Simulation summary

Within GGA-PBEsol, ScGaO₃ (R3c) is found to have a volume of the unit cell (hexagonal axes, 30 atoms) of 320.9 Å³.
Within r2SCAN+rVV10, ZnGe₂P₂ (I4₁/amd) is found to have a cell volume of 407.2 Å³ and a number of formula units Z of 4.
YNaGe₂S₄ (P2/m) was studied in PET-MAD-S 1.6 (machine-learned potential), where its volume of the unit cell (8 atoms) equals 170.4 Å³.
Within r²SCAN, PtHg₄Cu₃ (Pmmm) is found to have a volume of the unit cell (8 atoms) of 132.9 Å³.
Co4Cu5 (I4/mmm) was studied in EAM (force field), where its unit cell volume (18 atoms) equals 206.6 Å³.
Ti5Ru6Al (Immm) was studied in MACE-MPA-0 (machine-learned potential), where its cell volume equals 345.5 Å³ and its number of atoms in the cell equals 24.
KF (Fm-3m) was studied in GGA-PBEsol, where its unit cell volume equals 149.4 Å³ and its number of formula units Z equals 4.
Within r2SCAN+U, FeAsO₄ (I-4) is found to have a unit cell volume (12 atoms) of 213.6 Å³.
Within r2SCAN+D3(BJ)-ATM, BeAg₂GeO₄ (I-4) is found to have a volume of the conventional unit cell of 186.7 Å³ and a number of formula units Z of 2.
ordered TiMo₀.₅W₀.₅Ge₂Si₂ (C222) was studied in r²SCAN, where its unit cell volume equals 349.8 Å³ and its number of atoms in the cell equals 24.
Within r²SCAN, AgGaSe₂ (R-3m) is found to have a conventional cell volume (hexagonal axes, Z = 3) of 286.9 Å³ and a volume per atom of 23.91 Å³.
Zr₃CoNi₂Ga₃ (P-62m) was studied in r²SCAN, where its conventional cell volume equals 139.5 Å³ and its number of formula units Z equals 1.
Within GGA-PBEsol, Ti₉Zn₃CN₂ (P-3m1) is found to have a cell volume (15 atoms) of 203.5 Å³.
Within r2SCAN+D3(BJ), C₆H₆N₂OSe₂ (P2₁) is found to have a volume of the unit cell of 392.0 Å³ and a number of formula units Z of 2.
Within GGA-PBEsol, galena (PbS) (Fm-3m) is found to have a unit-cell volume (Z = 4) of 205.6 Å³.
Bi₁₆Mg₇ScO₄₈ (Fmmm) was studied in r2SCANh, where its unit cell volume equals 3649 Å³ and its number of atoms in the cell equals 288.
Pb5Ti4O13 (Pmmn) was studied in r2SCAN+rVV10, where its volume of the unit cell (44 atoms) equals 590.5 Å³ and its volume per atom equals 13.42 Å³.
Within r²SCAN, V₂Mo₂Cr (Cmcm) is found to have a conventional cell volume (20 atoms) of 279.4 Å³ and a volume per atom of 13.97 Å³.
Within GGA-PBEsol, Cd₃Zn₃S₄Se₂ (Cm) is found to have a volume of the unit cell (Z = 2) of 547.4 Å³.
Within HSE, YbNi2As2 (Fmmm) is found to have a unit cell volume (Z = 4) of 321.4 Å³.
CsIF (I4/mmm) was studied in PET-MAD-S 1.6 (machine-learned potential), where its unit cell volume equals 412.6 Å³ and its number of formula units Z equals 4.
NaPdPt (Cmcm) was studied in r²SCAN, where its unit cell volume equals 425.3 Å³ and its number of formula units Z equals 8.
Within r²SCAN, Rh14SiGe (Fmm2) is found to have a unit cell volume of 877.5 Å³ and a number of atoms in the cell of 64.
Within r2SCAN+rVV10, Pb7Se5Te2 (R-3m) is found to have a volume of the conventional unit cell (hexagonal axes, 42 atoms) of 1275 Å³.